[DFT-r2SCAN] Li3Ni4CrO8 [C2/m, No. 12]: unit cell volume (Z = 2) = 275.5 Å³
[DFT-r2SCAN] HP3-SiS2: unit cell volume = 267.7 Å³, number of formula units Z = 4
[optPBE-vdW] Ti2NiAl8 [P4/mmm]: unit cell volume = 172.7 Å³, number of atoms in the cell = 11
[DFT-r2SCAN] CaRh5P3 [P4/nmm, No. 129]: unit cell volume = 278.1 Å³, number of atoms in the cell = 18, volume per atom = 15.45 Å³
[DFT-r2SCAN] Sr2Al2O5 [Ima2, No. 46]: unit cell volume (36 atoms) = 447.1 Å³, volume per atom = 12.42 Å³
[PET-MAD-S 1.6 (machine-learned potential)] Ta4AuC2As [P-6m2, No. 187]: unit cell volume = 115.9 Å³, number of formula units Z = 1
[DFT-PBEsol] CuZr [Cm]: unit cell volume = 270.3 Å³, number of atoms in the cell = 16, volume per atom = 16.89 Å³
[DFT-PBEsol] SnGe2Si5 [R3m, No. 160]: unit cell volume (hexagonal axes) = 534.6 Å³, number of formula units Z = 3
[DFT-PBEsol] Nb6NiPt [Pm-3, No. 200]: unit cell volume (Z = 1) = 131.6 Å³
[r2SCAN+rVV10] NiAu2In4 [R-3m, No. 166]: unit cell volume (hexagonal axes) = 441.9 Å³, number of formula units Z = 3, volume per atom = 21.04 Å³
[DFT-r2SCAN] InGa2BSb4 [R3m, No. 160]: unit cell volume (hexagonal axes, 24 atoms) = 663.7 Å³
[PET-OMat-S (machine-learned potential)] Pt6Ni5Si [Cmmm, No. 65]: unit cell volume (24 atoms) = 320.3 Å³, volume per atom = 13.35 Å³
[PET-OMat-S+D3(BJ) (machine-learned potential)] inverse perovskite Ca3SnO: unit cell volume = 109.3 Å³, number of atoms in the cell = 5
[r2SCAN+U] AgNi3Fe2O4(BO3)2 [P21/c, No. 14]: unit cell volume (36 atoms) = 355.7 Å³
[SevenNet-l3i5 (machine-learned potential)] Pb2ZrNbO6 [P4mm, No. 99]: unit cell volume = 146.5 Å³, number of formula units Z = 1, volume per atom = 14.65 Å³
[DFT-r2SCAN] Mg2Ge2SbPAs2 [P1, No. 1]: unit cell volume (16 atoms) = 406.9 Å³
[revTPSS] antiperovskite Fe3ZnN: unit cell volume (5 atoms) = 52.70 Å³
[DFT-r2SCAN] Li2PtSi2 [I41/amd]: unit cell volume = 289.4 Å³, number of formula units Z = 4
[DFT-r2SCAN] InAl2NAs2 [I-4m2, No. 119]: unit cell volume (12 atoms) = 229.3 Å³, volume per atom = 19.11 Å³
[DFT-HSE06] MgCdSi2P4 [I-4]: unit cell volume = 336.2 Å³, number of atoms in the cell = 16, volume per atom = 21.01 Å³
[OFR2] CrCu3 [Pm-3m, No. 221]: unit cell volume (4 atoms) = 48.97 Å³, volume per atom = 12.24 Å³
[r2SCAN+rVV10] Ra5V3O12F [P63/m]: unit cell volume = 785.0 Å³, number of atoms in the cell = 42, volume per atom = 18.69 Å³
[r2SCAN+SOC] Pd6In3Tl2Ga [Cmmm, No. 65]: unit cell volume = 421.6 Å³, number of formula units Z = 2
[optB88-vdW] ideal beta-cristobalite GeO2: unit cell volume = 512.5 Å³, number of formula units Z = 8, volume per atom = 21.36 Å³
[DFT-r2SCAN] CuAu5Ag2In6Sn2 [Fmm2, No. 42]: unit cell volume = 1334 Å³, number of atoms in the cell = 64
[PBE0] vacancy-ordered double perovskite Cs2TeBr6 [Fm-3m, No. 225]: unit cell volume = 1410 Å³, number of atoms in the cell = 36
[DFT-PBEsol] MgY2SiO6 [R-3, No. 148]: unit cell volume (hexagonal axes, 30 atoms) = 306.3 Å³, volume per atom = 10.21 Å³
[DFT (LDA)] cubic BaTiO3: unit cell volume = 61.24 Å³, number of atoms in the cell = 5
[DFT-r2SCAN] TlI-type AgCl [Cmcm, No. 63]: unit cell volume (8 atoms) = 163.2 Å³
[OFR2] TaSn2 [Fddd, No. 70]: unit cell volume (Z = 16) = 1055 Å³
[DFT-PBEsol] BaLaMgSbO6 [Pc, No. 7]: unit cell volume (Z = 2) = 261.0 Å³
[r2SCAN+rVV10] FrAsCl6 [C2/c, No. 15]: unit cell volume (Z = 4) = 907.2 Å³, volume per atom = 28.35 Å³